compound; space group; functional; result
tetragonal ZnSnO2; I4mm; MACE-MPA-0 (machine-learned potential); "cell volume 131.3 Å³; number of formula units Z 2"
monoclinic Mn2Si2O7; Cm; r2SCAN+U+rVV10; "cell volume (Z = 2) 241.1 Å³; volume per atom 10.96 Å³"
hexagonal Pr2NiAs2; P6_3/mmc; DFT (PBE); "cell volume 232.5 Å³; number of atoms in the cell 10"
tetragonal CdIn2Se4; I-42m; RPBE; "cell volume 445.1 Å³; number of formula units Z 2; volume per atom 31.79 Å³"
hexagonal Pd5Zn; P-62m; DFT (PBEsol); "cell volume 86.22 Å³; number of atoms in the cell 6; volume per atom 14.37 Å³"
Pt2ThO6; P21/m; r2SCAN+rVV10; "cell volume 228.4 Å³; number of atoms in the cell 18"
trigonal HfMoN2; P-3m1; DFT (PBEsol); "cell volume 42.69 Å³; number of atoms in the cell 4"
orthorhombic Ni6ZnB2; Immm; DFT (r2SCAN); "cell volume (Z = 4) 343.1 Å³; volume per atom 9.530 Å³"